DFT results

According to HSE06, the (110) surface of BaSrIn (space group F-43m) (11.5 Å film) has a computed energy band gap of 0.00 eV.
At the r²SCAN with spin–orbit coupling level, holes in InGaN$_2$ (space group Pmc2$_1$) (remark: The undoped crystal's own electrons and holes change the coefficient by 10 μV/K or more up to 10¹⁸ per cm³ at 900 K, and the second set's often at heavier doping and lower temperature too. Those values hang on the gap, and on giving electrons and holes the same relaxation time. r2SCAN usually makes a gap too narrow. HSE06 gives these bands a gap of 1.60 eV) shows a thermoelectric power at 600 K and a carrier density of 1e+18 cm⁻³ of 641 μV K⁻¹, a thermoelectric power at 600 K and a carrier density of 1e+19 cm⁻³ of 445 μV K⁻¹, a thermoelectric power at 600 K and a carrier density of 1e+20 cm⁻³ of 261 μV K⁻¹ and a thermoelectric power at 600 K and a carrier density of 1e+21 cm⁻³ of 132 μV K⁻¹.
At the HSE06 level, a neutral zirconium vacancy (Vac$_\text{Zr}$) in ZrVRh$_6$ (space group P4/mmm) (32-atom cell, from the pure elements) (remark: doubtful: it includes the strain energy of another functional's geometry) shows an energy of formation of 6.26 eV.
According to r2SCAN, SrPd$_2$Sn (space group Pnma) has a small-sphere absorption in water over the 400–700 nm range of 21 μm²/μm³ and a small-sphere absorption in water over the 700–1350 nm range of 7.8 μm²/μm³.
According to r2SCAN, the (110) surface of IrCoCuAl (space group F$\bar{4}$3m) (8.2 Å film) has a DOS near E$_F$ (about ±0.2 eV) of 0.563 states/eV per atom, an electron spin polarization in an energy window around E$_F$ of -23.70 % and a maximum atom-resolved spin moment of 2.003 μ_B.
At the r2SCAN level, CaLaAuZn (space group F$\bar{4}$3m) shows a G of 23.0 GPa, a Young modulus of 60.8 GPa, a transverse contraction ratio of 0.32, a density ρ of 7.26 g/cc, a B of 56.3 GPa and a universal elastic anisotropy index of 0.02.
At the r2SCAN level, LaMnCo2 (space group Pmmn) shows a cell volume per atom of 19.3 Å^3/atom.
According to r²SCAN with spin–orbit coupling, conduction-band electrons in La3ZnAlS7 (space group P6_3) has a thermoelectric power at 900 K and a carrier density of 1e+18 cm⁻³ of -700 μV K⁻¹, a thermoelectric power at 900 K and a carrier density of 1e+19 cm⁻³ of -501 μV K⁻¹, a thermoelectric power at 900 K and a carrier density of 1e+20 cm⁻³ of -304 μV K⁻¹ and a thermoelectric power at 900 K and a carrier density of 1e+21 cm⁻³ of -117 μV K⁻¹.